DFT results

1. ordered Si0.375Ge0.625 (space group P3m1): GFN1-xTB (tight binding) cell volume V (8 atoms) 187.4 Å³
2. Cs2AuRhCl6 (space group Fm-3m): rSCAN cell volume V (40 atoms) 1041 Å³
3. Ce2AmO6 (space group P-3m1): DFT (r2SCAN) cell volume V (Z = 1) 119.4 Å³, volume per atom 13.27 Å³
4. CrNbN2 (space group Cm): MACE-MPA-0 (machine-learned potential) cell volume V 78.51 Å³, number of atoms in the cell 8, volume per atom 9.814 Å³
5. tausonite (strontium titanium oxide): DFT (LDA) cell volume V 57.58 Å³, number of formula units Z 1, volume per atom 11.52 Å³
6. AuAgIn (space group F-43m): DFT-PBEsol cell volume V 258.4 Å³, number of atoms in the cell 12
7. Ca2ZnSb2 (space group C2/m): DFT (r2SCAN) cell volume V (20 atoms) 548.1 Å³, volume per atom 27.40 Å³
8. BaHf4Se8 (space group R-3m): r²SCAN+rVV10 cell volume V (hexagonal axes) 1133 Å³, number of formula units Z 3, volume per atom 29.06 Å³
9. Pt2Au (space group I4/mmm): DFT (r2SCAN) cell volume V 95.97 Å³, number of formula units Z 2
10. IrZn2Sb (space group P-3m1): r²SCAN+rVV10 cell volume V (Z = 2) 141.0 Å³
11. Pb2HfSnO6 (space group I4/m): MACE-MPA-0 (machine-learned potential) cell volume V 281.1 Å³, number of formula units Z 2
12. RbCa4AsO3 (space group P-6m2): DFT (r2SCAN) cell volume V 220.3 Å³, number of formula units Z 1
13. Cs2Ni3S4 (space group Fmmm): DFT (r2SCAN) cell volume V 880.9 Å³, number of atoms in the cell 36, volume per atom 24.47 Å³
14. cadmium(II) sulfate (space group Cmcm): DFT (r2SCAN) cell volume V (Z = 4) 315.6 Å³
15. BaGe6 (space group Cmcm): DFT-PBEsol cell volume V (28 atoms) 654.2 Å³
16. LiC2S2 (space group C2/m): MACE-MPA-0 (machine-learned potential) cell volume V (20 atoms) 393.4 Å³
17. ZrTi3O8 (space group P3m1): SevenNet-l3i5 (machine-learned potential) cell volume V 316.8 Å³, number of formula units Z 1
18. TaNb2Al (space group P4/mmm): DFT (r2SCAN) cell volume V (Z = 1) 69.67 Å³
19. Sc6BeP2 (space group P-62m): DFT (r2SCAN) cell volume V (Z = 1) 170.7 Å³
20. ordered Sn0.5Ge0.5S0.5Se0.5 (space group Pmmn): BEEF-vdW (remark: doubtful: it relaxed to a cell whose proportions differ from the given one's by over 8%) cell volume V 210.6 Å³, number of atoms in the cell 8
21. KMnO2 (space group Pmc21): r²SCAN+U+rVV10 cell volume V (16 atoms) 208.0 Å³
22. LaAgPb (space group P63mc): DFT-PBEsol cell volume V 158.8 Å³, number of atoms in the cell 6, volume per atom 26.46 Å³
23. GaAl2BP4 (space group Pm): DFT (r2SCAN) cell volume V (Z = 1) 144.4 Å³
24. Zr2Ir3In2 (space group R-3m): hybrid DFT (HSE06) cell volume V (hexagonal axes) 397.1 Å³, number of formula units Z 3